Crystal & Symmetry & System & Method & Remark & Result \\
\hline
R-3m KPrS2(10-14) on I4/mmm Ca4P2O(110) & - & - & r2SCAN+rVV10 & - & work of separation 0.49 J/m²; minimum atom–atom distance between film and substrate 2.70 Å; interfacial dipole shift 0.69 eV \\
wurtzite AlN & P63mc & Sc on Al's site next to interstitial N & HSE06 hybrid DFT & - & binding energy (p-type limit, E_F = E_v, isolated defects minus complex) 0.04 eV; binding energy (E_F = E_v + E_g/2, isolated defects minus complex) 0.68 eV; binding energy (n-type limit, E_F = E_c, isolated defects minus complex) 0.87 eV; binding energy (neutral pair from neutral constituents, isolated defects minus complex) 0.57 eV \\
I41/a SrWO4(112) on I4/mmm Ba2ZrS4(110) & - & - & r2SCAN+rVV10 with HSE06 band edges & - & valence-band offset (SrWO4 minus Ba2ZrS4) -1.97 eV; conduction-band offset (SrWO4 minus Ba2ZrS4) 2.62 eV \\
delafossite CuO2Sm & - & (01-15) surface, a half layer of Cu termination above SmO2 & r2SCAN meta-GGA & 4f levels left out & occupied surface-state energy relative to the VBM 0.12 eV; energy of the lowest unoccupied surface state below the CBM 0.69 eV; azimuthally averaged tensile surface stress 1.0 N/m \\
BaZnCl4 & Pnna & - & r2SCAN+rVV10 and r2SCAN & - & Froehlich coupling parameter of the electron polaron 3.39; electron polaron binding energy 80 meV; e⁻ polaron eff. mass 1.0 m_0; Fröhlich coupling constant α for holes 6.85; average ħω_LO 23 meV \\
MgGaBi & F-43m & - & r2SCAN+rVV10 & - & conduction-band effective mass 0.15 m_0 \\
AgBr4Cs2Cu & Fddd & - & HSE06 hybrid DFT & - & calculated smallest valence-to-conduction band separation at the same k-point 3.52 eV; calculated band gap in the presence of spin-orbit coupling 3.50 eV \\
LaAl0.5Lu0.5O3/PbHf0.75Ti0.25O3 on LaAl0.5Lu0.5O3(001) & - & - & a dielectric-dependent hybrid + spin-orbit coupling & this method failed a lab check: barrier for electrons & conduction-band offset (PbHf0.75Ti0.25O3 minus LaAl0.5Lu0.5O3) -2.857 eV \\